Calculated properties

- HfSn2S2Se4 [P3m1, No. 156], N substituting for S (next to 3 Hf), sublattice concentration 1/8: r²SCAN+D3(BJ) (remark: doubtful) substitution energy 1.8 eV
- CsCdZn3As3 [Pmm2, No. 25], Hg substituting for Zn (site 2 of 3), sublattice concentration 1/12: r²SCAN+rVV10 substitution energy 0.8 eV
- Mg2Ir2Si [C2/m, No. 12], Ag substituting for Ir, sublattice concentration 1/12: PET-MAD-S 1.6 (machine-learned potential) substitution energy 1.6 eV
- HfCuAl2 [P4/mmm], Ti substituting for Hf, 1 in 8: PBEsol substitution energy 0.0 eV
- Rb2Cu2STe [Amm2, No. 38], As substituting for S, sublattice concentration 1/6: HSE06 substitution energy 2.2 eV
- ordered Si0.5Ge0.25Sn0.25 [Fmm2, No. 42], Co substituting for Si, sublattice concentration 1/16: HSE06 (remark: doubtful) substitution energy 1.9 eV
- SnSiGe2 [Pmc21], Pb substituting for Sn (site 1 of 2), 1 in 8: vdW-DF3-opt1 (remark: doubtful: it includes the strain energy of another functional's geometry) substitution energy 0.6 eV
- Ba4SbBiO [I4mm, No. 107], Te substituting for Sb, sublattice concentration 1/5: PBEsol (remark: doubtful) substitution energy -0.7 eV
- hexagonal GST-147, Pt substituting for Sb (site 1 of 2), sublattice concentration 1/16: PET-OMat-S (machine-learned potential) (remark: doubtful: it includes the strain energy of another functional's geometry) substitution energy 0.3 eV
- Zr6FeAs2 [P31m], Ge substituting for As, 1 in 6: PET-OMAD-S (machine-learned potential) substitution energy 0.8 eV
- Cu3Al [Pmmn], Ga substituting for Cu (site 1 of 2), 1 in 24: PET-OMat-S (machine-learned potential) substitution energy 0.1 eV
- B2 PdAl [Pm-3m], Ga substituting for Al, 1 in 16: HSE06 (remark: doubtful: it includes the strain energy of another functional's geometry) substitution energy 0.6 eV
- chalcopyrite cadmium germanium phosphide [I-42d, No. 122], Ca substituting for Cd, sublattice concentration 1/8: r2SCAN substitution energy -1.1 eV
- magnesium oxide [Fm-3m, No. 225], Na substituting for Mg, sublattice concentration 1/16: r2SCAN substitution energy 4.9 eV
- LiZn2GaS4 [I-42m, No. 121], Al substituting for Zn, sublattice concentration 1/8: PBEsol substitution energy 1.1 eV
- Ti3Pd5 [P4/mmm, No. 123], vanadium substituting for Pd (next to 5 Pd and 5 Ti), sublattice concentration 1/20: PET-OMat-S (machine-learned potential) substitution energy 1.9 eV
- W2MoTe6 [P-6m2, No. 187], Bi substituting for Mo, sublattice concentration 1/4: r²SCAN+rVV10 substitution energy 3.8 eV
- magnesium aluminate [Cmcm, No. 63], Zr substituting for Mg, sublattice concentration 1/6: PBEsol substitution energy 4.0 eV
- Hf3Ti2N5 [I4/mmm], Sn substituting for Hf (site 2 of 2), 1 in 15: r2SCAN (remark: doubtful) substitution energy 6.7 eV
- La2Ga2Sn [P4/mbm, No. 127], Cd substituting for Sn, sublattice concentration 1/6: r²SCAN+SOC (remark: doubtful: it includes the strain energy of another functional's geometry) substitution energy 0.6 eV
- Mg2Cd2Se3Te [C2, No. 5], Cl substituting for Se (site 2 of 2), sublattice concentration 1/12: r2SCAN substitution energy 0.8 eV
- Bi2OS2 [Cmc2_1, No. 36], Sb substituting for Bi (3-fold site), sublattice concentration 1/12: HSE06 (remark: doubtful: it includes the strain energy of another functional's geometry) substitution energy 0.2 eV
- CdGa4P4S [Cm, No. 8], Hg substituting for Ga (site 2 of 4), sublattice concentration 1/12: PBEsol substitution energy 1.9 eV
- YScPt2 [P2_1/m, No. 11], Pd substituting for Pt (10-fold site), sublattice concentration 1/16: PBEsol substitution energy 0.6 eV